Computed values

formula & space group & functional & remark & result \\
\hline
orthorhombic chromium molybdenum nitride Cr3MoN2 & Imm2, no. 44 & DFT (PBE) & - & conventional cell volume (Z = 2) 124.8 Å³ \\
hexagonal Be3AlPBi2 & P-6m2, no. 187 & PET-MAD-S 1.6 (machine-learned potential) & - & conventional cell volume (Z = 1) 139.6 Å³; volume per atom 19.95 Å³ \\
cubic HfOsIrAl intermetallic & F-43m, no. 216 & DFT (PBEsol) & - & conventional cell volume 242.8 Å³; number of atoms in the cell 16 \\
Pr2Ni17 & P63/mmc & DFT (r2SCAN) & - & conventional cell volume (Z = 2) 480.7 Å³ \\
rhombohedral calcium lanthanum hydride CaLaH5 & R3m, no. 160 & r2SCANh & - & conventional cell volume (hexagonal axes) 254.7 Å³; number of formula units Z 3 \\
KSn2Sb2 & R-3m & r2SCAN+rVV10 & - & conventional cell volume (hexagonal axes, 15 atoms) 498.3 Å³; volume per atom 33.22 Å³ \\
tetragonal Ba2Zn5Mn2As2Te4Se2 & P-4m2, no. 115 & r2SCAN+rVV10 & - & conventional cell volume 446.2 Å³; number of formula units Z 1 \\
monoclinic RbUGeO5 & C2/c, no. 15 & r2SCAN+U & - & conventional cell volume 528.3 Å³; number of formula units Z 4; volume per atom 16.51 Å³ \\
tetragonal YMnSiN & P4/nmm, no. 129 & DFT (r2SCAN) & - & conventional cell volume 113.8 Å³; number of atoms in the cell 8 \\
hexagonal CsVCl3 & P63/mmc, no. 194 & DFT (PBEsol) & not the ground state & conventional cell volume (Z = 2) 257.6 Å³ \\
tetragonal GeV2O6 & P42/mnm, no. 136 & r2SCAN+U & - & conventional cell volume 173.5 Å³; number of atoms in the cell 18 \\
2H-GaAs & - & DFT (PBEsol) & - & conventional cell volume (Z = 2) 90.54 Å³ \\